- BiInLa6 (space group P4/mmm): r2SCAN energy above hull (E_hull) 44 meV per atom, cohesive energy per atom 4.03 eV atom⁻¹, Fermi-level density of states 1.21 per eV per atom, unrenormalized Sommerfeld coefficient γ0 22.72 mJ/(mol K²), density 7.33 g/cc, formation enthalpy with spin-orbit coupling -0.484 eV atom⁻¹
- InOSc2 (space group Cmcm): r2SCAN energy above hull (E_hull) 31 meV per atom, cohesive energy per atom 5.21 eV atom⁻¹, Fermi-level density of states 0.41 per eV per atom, unrenormalized Sommerfeld coefficient γ0 3.88 mJ/(mol K²), density 5.24 g/cc
- Ba3Hf2O9Sc (space group P-3m1): r2SCAN energy above hull (E_hull) 32 meV per atom, cohesive energy per atom 6.68 eV atom⁻¹, Fermi-level density of states 0.37 per eV per atom, unrenormalized Sommerfeld coefficient γ0 13.2 mJ/(mol K²), density 7.25 g/cc, formation enthalpy with spin-orbit coupling -3.452 eV atom⁻¹
- B3MnNb (space group Cmcm): r2SCAN energy above hull (E_hull) 3 meV per atom, cohesive energy per atom 6.29 eV atom⁻¹, Fermi-level density of states 0.27 per eV per atom, unrenormalized Sommerfeld coefficient γ0 3.20 mJ/(mol K²), density 6.67 g/cc
- Zr6Rh5Pt (space group Immm): r2SCAN energy above hull (E_hull) 101 meV per atom, cohesive energy per atom 6.41 eV atom⁻¹, Fermi-level density of states 0.80 per eV per atom, unrenormalized Sommerfeld coefficient γ0 22.6 mJ/(mol K²), density 9.70 g/cc, formation enthalpy with spin-orbit coupling -0.823 eV atom⁻¹
- MgPt6Sn (space group P4/mmm): r2SCAN energy above hull (E_hull) 0.0 meV per atom, cohesive energy per atom 5.40 eV atom⁻¹, Fermi-level density of states 0.74 per eV per atom, unrenormalized Sommerfeld coefficient γ0 14.00 mJ/(mol K²), density 17.35 g/cc, formation enthalpy with spin-orbit coupling -0.481 eV atom⁻¹
- Ti2Cr3Si4 (space group P21/c): r2SCAN energy above hull (E_hull) 19 meV per atom, cohesive energy per atom 4.77 eV atom⁻¹, Fermi-level density of states 0.38 per eV per atom, unrenormalized Sommerfeld coefficient γ0 8.01 mJ/(mol K²), density 5.08 g/cc
- La7Ru2Ga2 (space group Imm2): r2SCAN energy above hull (E_hull) 65 meV per atom, cohesive energy per atom 4.55 eV atom⁻¹, Fermi-level density of states 0.60 per eV per atom, unrenormalized Sommerfeld coefficient γ0 15.5 mJ/(mol K²), density 6.87 g/cc
- Ag5F2Se2 (space group C2/m): r2SCAN energy above hull (E_hull) 9 meV per atom, cohesive energy per atom 2.96 eV atom⁻¹, Fermi-level density of states 0.14 per eV per atom, unrenormalized Sommerfeld coefficient γ0 2.97 mJ/(mol K²), density 7.10 g/cc
- Ge2Ir2La (space group P4/nmm): r2SCAN energy above hull (E_hull) 0.0 meV per atom, cohesive energy per atom 6.06 eV atom⁻¹, Fermi-level density of states 0.52 per eV per atom, unrenormalized Sommerfeld coefficient γ0 6.15 mJ/(mol K²), density 11.87 g/cc, formation enthalpy with spin-orbit coupling -0.859 eV atom⁻¹
- LaO7Sr2Ti2 (space group Cm): r2SCAN+U energy above hull (E_hull) 6 meV per atom, Fermi-level density of states 0.06 per eV per atom, unrenormalized Sommerfeld coefficient γ0 1.7 mJ/(mol K²), density 5.49 g/cc
- Cu7Sn (space group Fm-3m): r2SCAN energy above hull (E_hull) 59 meV per atom, cohesive energy per atom 3.76 eV atom⁻¹, Fermi-level density of states 0.24 per eV per atom, unrenormalized Sommerfeld coefficient γ0 4.48 mJ/(mol K²), density 9.16 g/cc, formation enthalpy with spin-orbit coupling 0.059 eV atom⁻¹